Simulation summary

- calcium nickel nitride (CaNiN) (P4/mmm), +0.8% uniaxial deformation along [001]: PBEsol+DMFT γel 5.652 mJ/(mol K²)
- NiPrSi₂ (Amm2): PBEsol+DMFT γel 5.968 mJ/(mol K²)
- AuV (P2₁/m): PBEsol+DMFT γel 5.222 mJ/(mol K²)
- PdRhAs, (10-10) film, film thickness ~11 Å, plane indexed on the ordered lattice, Ni replacing the outermost Pd atoms: PBEsol+DMFT γel 2.745 mJ/(mol K²)
- ZrNi₂Ge₂ (I4/mmm): PBEsol+DMFT γel 6.945 mJ/(mol K²)
- NaRhSe2 (R-3m), (11-20) surface, 3.8 Å film: PBEsol+DMFT γel 9.468 mJ/(mol K²)
- manganese aluminum boride MAB phase (Mn2AlB2) (Cmmm), ε = +2% along [100], all other strain components zero: PBEsol+DMFT γel 19.745 mJ/(mol K²)
- Cu₃SrO₄ (Cmmm): PBEsol+DMFT γel 25.440 mJ/(mol K²)
- AlCo₂Si (Fm3̄m), (110) biaxial strain, ε = +0.8%: PBEsol+DMFT γel 22.112 mJ/(mol K²)
- NbIr (P4/mmm), +2% uniaxial strain along [001]: PBEsol+DMFT γel 4.404 mJ/(mol K²)
- Fe2GaSi (P4/mmm): PBEsol+DMFT γel 13.292 mJ/(mol K²)
- Ta3Cr (P4/mmm), on the lattice of Ta3W: PBEsol+DMFT γel 16.968 mJ/(mol K²)